Within GGA-PBEsol, Ag₂Cr₂SnS₆ [C2] is found to have a heat of formation of -0.45 eV atom⁻¹.